| Crystal | Space group | Theory | Remark | Result |
|---|---|---|---|---|
| Sn2InSb | I-42d | PBEsol | - | conventional cell volume (Z = 4) 558.5 Å³ |
| V2Al | Cmcm | AM05 | - | conventional cell volume 164.4 Å³; number of atoms in the cell 12 |
| willemite-II silicon nitride | - | PBE | - | conventional cell volume (28 atoms) 273.1 Å³ |
| Ca3AuAl3Ge2 | P-62m | PBEsol | - | conventional cell volume 182.1 Å³; number of formula units Z 1; volume per atom 20.23 Å³ |
| vanadium monoxide | P4/nmm | PBEsol | - | conventional cell volume 34.71 Å³; number of formula units Z 2; volume per atom 8.677 Å³ |
| SnZnO2 | C2/m | rev-vdW-DF2 | - | conventional cell volume (16 atoms) 247.1 Å³ |
| W3TeS5 | Cmc21 | r2SCAN+rVV10 | - | conventional cell volume 704.5 Å³; number of atoms in the cell 36 |
| Al6GaSb7 | I-4m2 | PBEsol | - | conventional cell volume (Z = 2) 818.7 Å³ |
| SnTi2Ca2O8 | C2/m | rigid-ion Morse (force field) | - | conventional cell volume (26 atoms) 341.4 Å³; volume per atom 13.13 Å³ |
| LiSrCaMg2AlN4 | P21/m | r2SCAN | - | conventional cell volume 515.2 Å³; number of formula units Z 4; volume per atom 12.88 Å³ |
| Zr6MnTe2 | P-62m | PBE | - | conventional cell volume 192.6 Å³; number of atoms in the cell 9 |
| Y2CaO4 | Fd-3m | r2SCAN+rVV10 | - | conventional cell volume (Z = 8) 878.1 Å³ |
| yttrium tetraboride | P4/mbm | PBE | - | conventional cell volume (Z = 4) 202.4 Å³ |
| MnSbS2Br | C2/m | PBE | - | conventional cell volume 470.2 Å³; number of atoms in the cell 20 |
| CsK2Au3 | P4/mmm | PET-OMat-S (machine-learned potential) | - | conventional cell volume 211.3 Å³; number of formula units Z 1 |
| zinc phosphorus triselenide | C2/m | r2SCAN+rVV10 | - | conventional cell volume 459.6 Å³; number of atoms in the cell 20; volume per atom 22.98 Å³ |
| Au2NiSc3 | P4/mmm | LDA | - | conventional cell volume (Z = 1) 103.1 Å³; volume per atom 17.18 Å³ |
| Rh5Lu4Sr | P4/mmm | PBE | - | conventional cell volume 198.8 Å³; number of atoms in the cell 10 |
| Pb16Ti7GeO32 | Cm | r2SCANh | - | conventional cell volume (112 atoms) 1989 Å³ |
| PbNaLi2 | Fm-3m | LDA | - | conventional cell volume (Z = 4) 318.9 Å³ |
| YBa | P-6m2 | r2SCAN | - | conventional cell volume 85.61 Å³; number of atoms in the cell 2 |
| FePtB | Cm | PBE | - | conventional cell volume (24 atoms) 267.5 Å³ |
| Ba4Au3Ge20 | Pm-3n | r2SCANh | - | conventional cell volume 1265 Å³; number of atoms in the cell 54 |
| Ga2InAu2 | P63/mmc | r2SCAN | - | conventional cell volume 201.6 Å³; number of atoms in the cell 10; volume per atom 20.16 Å³ |
| As4SO3 | P1 | r2SCAN+D3(BJ) | - | conventional cell volume 149.8 Å³; number of atoms in the cell 8 |
| Mn4Na3F12 | Im-3 | r2SCAN+U | - | conventional cell volume (Z = 2) 503.1 Å³; volume per atom 13.24 Å³ |
| V3MgO6 | P1 | r2SCAN+U | - | conventional cell volume 112.1 Å³; number of atoms in the cell 10; volume per atom 11.21 Å³ |
| Al2SrBa2N4 | C2/c | r2SCAN | - | conventional cell volume 595.1 Å³; number of atoms in the cell 36 |
| AgCo2Ti2 | Immm | r2SCAN | doubtful | conventional cell volume (10 atoms) 144.0 Å³ |
| ReMnS4 | P-1 | LDA | - | conventional cell volume (12 atoms) 195.1 Å³ |
| Cd2Ac2AsPO2 | Imma | r2SCAN | - | conventional cell volume (Z = 4) 696.2 Å³ |
| ordered LiSn0.5Ge0.5O2 | I-42m | r2SCAN | - | conventional cell volume 189.0 Å³; number of atoms in the cell 16 |